Calculated properties

Calculations on Sr3Ga3Ge2NbO14 [P321] with r2SCAN yield a Pugh ratio (K/G) of 2.16, a longitudinal sound velocity v_L of 5.73 km/s, a transverse speed of sound of 3.07 km/s, a mean sound speed of 3.42 km/s, a Debye temperature T_D of 427 K and a κ_min of 1.2 W/m-K.
Calculations on Mg3Ni7As4 [C2/m] with r2SCAN (remark: metallic, and in good metals electrons carry most of the heat) yield a Pugh ratio (K/G) of 3.03, a longitudinal sound velocity v_L of 5.28 km/s, a transverse speed of sound of 2.53 km/s, a mean sound speed of 2.84 km/s, a Debye temperature T_D of 353 K and a κ_min of 1.0 W/m-K.
Calculations on LaMgRu [Cmce] with r2SCAN (remark: metallic, and in good metals electrons carry most of the heat) yield a Pugh ratio (K/G) of 2.25, a longitudinal sound velocity v_L of 3.74 km/s, a transverse speed of sound of 1.97 km/s, a mean sound speed of 2.21 km/s, a Debye temperature T_D of 227 K and a κ_min of 0.51 W/m-K.
With r²SCAN+rVV10, we obtain for La2NSnY [P4/mmm] (remark: metallic, and in good metals electrons carry most of the heat) a Pugh ratio (K/G) of 1.75, a longitudinal sound velocity v_L of 4.66 km/s, a transverse speed of sound of 2.65 km/s, a mean sound speed of 2.95 km/s, a Debye temperature T_D of 301 K and a κ_min of 0.65 W/m-K.
Calculations on AmF8Na3 [I4/mmm] with r2SCAN yield a Pugh ratio (K/G) of 2.09, a longitudinal sound velocity v_L of 4.07 km/s, a transverse speed of sound of 2.20 km/s, a mean sound speed of 2.46 km/s, a Debye temperature T_D of 312 K and a κ_min of 0.86 W/m-K.
Calculations on AgAu3Zr4 [P4mm] with r2SCAN (remark: metallic, and in good metals electrons carry most of the heat) yield a Pugh ratio (K/G) of 2.28, a longitudinal sound velocity v_L of 4.35 km/s, a transverse speed of sound of 2.29 km/s, a mean sound speed of 2.56 km/s, a Debye temperature T_D of 281 K and a κ_min of 0.68 W/m-K.
With r2SCAN, we obtain for TiFeRhGa [F-43m] a Pugh ratio (K/G) of 1.61, a longitudinal sound velocity v_L of 6.20 km/s, a transverse speed of sound of 3.61 km/s, a mean sound speed of 4.01 km/s, a Debye temperature T_D of 506 K and a κ_min of 1.3 W/m-K.
With r2SCAN, we obtain for Ga6YZr [P4/mmm] (remark: metallic, and in good metals electrons carry most of the heat) a Pugh ratio (K/G) of 2.32, a longitudinal sound velocity v_L of 4.46 km/s, a transverse speed of sound of 2.33 km/s, a mean sound speed of 2.61 km/s, a Debye temperature T_D of 296 K and a κ_min of 0.74 W/m-K.